With PBEsol+DMFT, we obtain for Zr$_{6}$FeSn$_{2}$ (P$\bar{6}$2m, hexagonal) a coefficient of the T-linear term in the electronic heat capacity of 29.151 mJ/(mol K²).
Calculations on VMoS$_{2}$Se$_{2}$ (Cm, monoclinic) with PBEsol+DMFT yield a coefficient of the T-linear term in the electronic heat capacity of 14.196 mJ/(mol K²).
With PBEsol+DMFT, we obtain for CoCu (Amm2, orthorhombic) a coefficient of the T-linear term in the electronic heat capacity of 41.96 mJ/(mol K²).
With PBEsol+DMFT, we obtain for TiSnSeTe3 (P3m1) a coefficient of the T-linear term in the electronic heat capacity of 9.372 mJ/(mol K²).
With PBEsol+DMFT, we obtain for NbMoN (P4/nmm, tetragonal) a coefficient of the T-linear term in the electronic heat capacity of 2.088 mJ/(mol K²).
Calculations on GdNi$_{4}$In (F$\bar{4}$3m, cubic) with PBEsol+DMFT yield a coefficient of the T-linear term in the electronic heat capacity of 13.452 mJ/(mol K²).
Calculations on AgNiS$_{2}$(11$\bar{2}$0) surface (P6$_{3}$/mmc, hexagonal) (5.0 Å thick layer) with PBEsol+DMFT yield a coefficient of the T-linear term in the electronic heat capacity of 4.260 mJ/(mol K²).
With PBEsol+DMFT, we obtain for Hf$_{3}$V$_{5}$Zn$_{2}$ (Amm2, orthorhombic) a coefficient of the T-linear term in the electronic heat capacity of 53.68 mJ/(mol K²).
With PBEsol+DMFT, we obtain for Cr$_{5}$Ir (P4/mmm, tetragonal) a coefficient of the T-linear term in the electronic heat capacity of 19.776 mJ/(mol K²).
With PBEsol+DMFT, we obtain for Rh$_{2}$Sn$_{3}$Pb (Fmm2, orthorhombic) (12 GPa) a coefficient of the T-linear term in the electronic heat capacity of 5.340 mJ/(mol K²).
With PBEsol+DMFT, we obtain for Cr2NbWN4 (P3m1) (-0.8% biaxial strain in the (0001) plane) a coefficient of the T-linear term in the electronic heat capacity of 10.016 mJ/(mol K²).
Calculations on CoPt (P2$_{1}$/m, monoclinic) with PBEsol+DMFT yield a coefficient of the T-linear term in the electronic heat capacity of 33.00 mJ/(mol K²).
With PBEsol+DMFT, we obtain for CoSc$_{2}$O (R$\bar{3}$m, rhombohedral) (under uniaxial strain of -2% in the [0001] direction) a coefficient of the T-linear term in the electronic heat capacity of 8.100 mJ/(mol K²).
With PBEsol+DMFT, we obtain for Y$_{5}$Nb$_{2}$O$_{12}$ (C2/m, monoclinic) a coefficient of the T-linear term in the electronic heat capacity of 4.22 mJ/(mol K²).
Calculations on CaRuN3 (Cmcm) with PBEsol+DMFT yield a coefficient of the T-linear term in the electronic heat capacity of 5.855 mJ/(mol K²).
Calculations on YFe2AsP (Fmm2) with PBEsol+DMFT yield a coefficient of the T-linear term in the electronic heat capacity of 7.190 mJ/(mol K²).
Calculations on NbPtSSe$_{3}$ (P3m1, trigonal) with PBEsol+DMFT yield a coefficient of the T-linear term in the electronic heat capacity of 8.400 mJ/(mol K²).
With PBEsol+DMFT, we obtain for Y2FeC2 (C2/m) (-3% biaxial strain in the (001) plane) a coefficient of the T-linear term in the electronic heat capacity of 15.405 mJ/(mol K²).
With PBEsol+DMFT, we obtain for RuNiSi (Pnma, orthorhombic) a coefficient of the T-linear term in the electronic heat capacity of 5.619 mJ/(mol K²).
With PBEsol+DMFT, we obtain for Y2TiAlC (P4/mmm) a coefficient of the T-linear term in the electronic heat capacity of 11.960 mJ/(mol K²).
Calculations on HfCoNiZn (F$\bar{4}$3m, cubic) with PBEsol+DMFT yield a coefficient of the T-linear term in the electronic heat capacity of 9.676 mJ/(mol K²).
Calculations on V$_{4}$Fe$_{4}$Ir$_{5}$ (I4/m, tetragonal) with PBEsol+DMFT yield a coefficient of the T-linear term in the electronic heat capacity of 43.38 mJ/(mol K²).
Calculations on PdV$_{2}$S$_{6}$ (C2/m, monoclinic) with PBEsol+DMFT yield a coefficient of the T-linear term in the electronic heat capacity of 25.614 mJ/(mol K²).
Calculations on CoAg$_{3}$Cu$_{2}$ (P3m1, trigonal) with PBEsol+DMFT yield a coefficient of the T-linear term in the electronic heat capacity of 66.30 mJ/(mol K²).